Simulation summary

| formula | symmetry | method | remark | result |
|---|---|---|---|---|
| MnRh | Pm-3m | DFT-PBE | other calculations of this phase find no net moment | total spin moment per formula unit 4.04 μB |
| Sc$_3$MgAl | Cmcm, orthorhombic | DFT (r2SCAN) | - | total spin moment 0.98 μB/formula unit |
| RbMoF3 | I4/mmm | DFT-PBE | - | net magnetic moment per formula unit 3.97 μB |
| MnCoNi$_6$ | P4/mmm, tetragonal | DFT (LDA) | - | magnetic moment 4.08 μB/formula unit |
| alpha-Zr$_5$Si$_4$ | - | DFT (r2SCAN) | - | magnetic moment 0.00 μB/formula unit |
| ZnNi$_2$WO$_6$ | R3, rhombohedral | r2SCAN+U | - | net moment 0.00 μB/formula unit |
| Tl$_3$BiI$_6$ | P2$_1$/c, monoclinic | r2SCAN+rVV10 | - | magnetic moment per formula unit 0.00 μB |
| LiTl$_2$ | I4/mmm, tetragonal | DFT (r2SCAN) | - | total spin moment 0.00 μB/formula unit |
| ThAsSe | P4/nmm, tetragonal | DFT (r2SCAN) | - | total magnetic moment 0.00 μB/formula unit |
| BaVF$_5$ | C2/c, monoclinic | r2SCAN+U | - | magnetic moment 0.00 μB per formula unit |
| CaFeTeO$_6$ | P312, trigonal | DFT (r2SCAN) | - | total magnetic moment 2.00 μB per formula unit |
| RuPtNi$_2$Ge$_2$ | P4mm, tetragonal | DFT (r2SCAN) | another spin order may be lower | net moment 0.94 μB/formula unit |
| NiPt$_3$O$_6$ | Cmmm, orthorhombic | r2SCAN+U | - | net magnetic moment 0.00 μB per formula unit |
| Hf$_4$ZrN$_4$ | I4/m, tetragonal | DFT (r2SCAN) | - | net magnetic moment 0.00 μB/formula unit |
| Y2C2I | C2/m | r2SCAN+rVV10 | - | magnetic moment 0.00 μB per formula unit |
| TaWCrN$_3$ | P3m1, trigonal | hybrid DFT (HSE06) | another spin order may be lower | net magnetic moment per formula unit 2.09 μB |
| α-Si3N4 | P31c | SCAN | - | total spin moment 0.00 μB/formula unit |
| LiBaSb | P6$_3$/mmc, hexagonal | DFT (r2SCAN) | - | magnetic moment per formula unit 0.00 μB |
| Bi$_7$FeSb$_{24}$Se$_{48}$ | Cm, monoclinic | r2SCAN+rVV10 | the magnetic order is undecided | magnetic moment per formula unit 0.00 μB |
| NbMoIr$_5$Pt | Amm2, orthorhombic | DFT (LDA) | - | total spin moment 0.00 μB per formula unit |
| Fe$_3$TlCd$_2$ | P4/mmm, tetragonal | TASK | another spin order may be lower | total magnetic moment 8.80 μB/formula unit |
| Fe$_4$Co$_5$ | I4/mmm, tetragonal | DFT (r2SCAN) | - | total magnetic moment 20.89 μB per formula unit |
| chalcopyrite ZnSiAs$_2$ | - | DFT (r2SCAN) | - | magnetic moment 0.00 μB/formula unit |
| Li$_{19}$Cu$_2$Zn$_3$Si$_8$ | R3m, rhombohedral | DFT (r2SCAN) | - | total magnetic moment per formula unit 0.00 μB |
| Mo3Ru6Co | P3m1 | DFT-PBEsol | another spin order may be lower | net magnetic moment 1.33 μB/formula unit |
| Li14Mn2O9 | P-3 | hybrid DFT (HSE06) | another spin order may be lower | total magnetic moment per formula unit 10.0 μB |
| NiBr$_3$ | R-3, rhombohedral | DFT (r2SCAN) | - | net moment 1.0 μB/formula unit |
| Fe$_2$WO$_6$ | R3m, rhombohedral | r2SCAN+U | - | net magnetic moment 0.00 μB/formula unit |
| Cs3P7 | R3c | r2SCAN+rVV10 | - | magnetic moment 0.00 μB per formula unit |
| Sr$_5$V$_4$O$_{15}$ | P-3m1, trigonal | DFT (r2SCAN) | - | total spin moment 0.00 μB per formula unit |
| Cs2MnF2Cl4 | I4/mmm | hybrid DFT (HSE06) | other calculations of this phase find no net moment | total magnetic moment 3.00 μB/formula unit |
| La$_5$Ni$_2$PtGa$_2$Si$_3$BrF | P3m1, trigonal | r2SCAN+rVV10 | the magnetic order is undecided | total spin moment 0.17 μB per formula unit |